Task: estimate the r2SCAN result for Sr<sub>3</sub>(BO<sub>3</sub>)P [P6<sub>3</sub>/mmc, no. 194].
Answer: shear modulus 41.4 GPa, Young's modulus 101 GPa, Poisson ratio 0.22, density 3.83 g/cm³, hydrostatic bulk modulus 58.3 GPa and universal anisotropy index 0.40

Q: What does r2SCAN+rVV10 give for a self-trapped electron in Mg4TeSe2S [P-4m2] (remark: no self-trapped carrier was found)?
A: The trapping energy is 0.00 eV.

Task: estimate the r2SCAN+U result for the (010) surface of Na5MnO4 [Pmn21] (ending in 2 Na over Na).
Answer: moment within spheres of topmost atoms (Mn) 3.19 μB

Q: What does r2SCAN give for RhPt<sub>3</sub>Ge<sub>4</sub> [Pm, no. 6]?
A: The shear modulus is 70.6 GPa, the Young's modulus is 186 GPa, the Poisson ratio is 0.32, the density is 12.7 g/cm³, the hydrostatic bulk modulus is 168 GPa and the universal anisotropy index is 0.30.

Q: What does r2SCAN with spin–orbit coupling give for holes in InAsS3 [Cmc21] (remark: The undoped crystal's own electrons and holes change the coefficient by 10 μV/K or more up to 10¹⁸ per cm³ at 900 K, and the second set's often at heavier doping and lower temperature too. Those values hang on the gap, and on giving electrons and holes the same relaxation time. r2SCAN usually makes a gap too narrow. HSE06 gives these bands a gap of 1.48 eV)?
A: The highest power factor over relaxation time (300 K) is 16 ×10¹⁰ W/(m K² s), the highest power factor over relaxation time (600 K) is 39 ×10¹⁰ W/(m K² s) and the highest power factor over relaxation time (900 K) is 53 ×10¹⁰ W/(m K² s).

Q: What does HISS give for AlSiS<sub>3</sub> [P-31m, no. 162]?
A: The calculated band gap is 3.2 eV.

Task: estimate the r2SCAN with HSE06 band edges result for Mg<sub>Sn</sub> in dolomite-type MgSn(BO<sub>3</sub>)<sub>2</sub> (remark: further charges may be stable).
Answer: transition level above valence band (-1/-2) 2.53 eV and transition level below conduction band (-1/-2) 3.31 eV

Task: estimate the r2SCAN result for Ti2RuPd [P4/mmm].
Answer: nearest neighbours (Ti–Ru) 2.65 Å and nearest neighbours (Ti–Pd) 2.74 Å

Q: What does r2SCAN give for Sr<sub>2</sub>Ag<sub>2</sub>Zn [C2/m, no. 12]?
A: The nearest neighbours (Ag–Zn) is 2.67 Å and the nearest neighbours (Sr–Ag) is 3.26 Å.

Q: What does r2SCAN give for BaCaB12 [Fm-3m]?
A: The states at the Fermi level per eV per atom of its element (Ba 5d) is 0.021, the states at the Fermi level per eV per atom of its element (Ca 3d) is 0.016 and the states at the Fermi level per eV per atom of its element (B 2p) is 0.010.

Task: estimate the r2SCAN+rVV10 result for ZnCr<sub>2</sub>O<sub>4</sub>(100) on a Ge(100) substrate.
Answer: work of separation 1.47 J/m², shortest distance across 1.81 Å and interface dipole 1.16 eV

Task: estimate the r2SCAN result for Y<sub>4</sub>GeN<sub>3</sub> [P6<sub>3</sub>/mmc, no. 194].
Answer: interband ε2 (0.5 eV) 26, interband ε2 (0.75 eV) 24, interband ε2 (1 eV) 25, interband ε2 (1.25 eV) 19, interband ε2 (1.5 eV) 14 and interband ε2 (2 eV) 6.3

Task: estimate the TASK result for the (0 1 0) surface of Ti<sub>3</sub>Ir<sub>2</sub>NiInAl<sub>2</sub> [Amm2, no. 38] (18.7 Å slab).
Answer: density of states within about 0.2 eV of the Fermi level 0.484 states/eV per atom

Task: estimate the HSE06 result for Ce<sub>3</sub>UN<sub>6</sub> [R-3, no. 148].
Answer: calculated band gap 2.5 eV

Q: What does r2SCAN give for Ca<sub>4</sub>Co [Pm-3m, no. 221]?
A: The volume is 34 Å³/atom.

Task: estimate the r2SCAN with HSE06's shift result for glassy Ge<sub>14</sub>Sb<sub>14</sub>As<sub>8</sub>Te<sub>64</sub> (remark: a learned potential made the glass).
Answer: refractive index at 1550 nm 4.643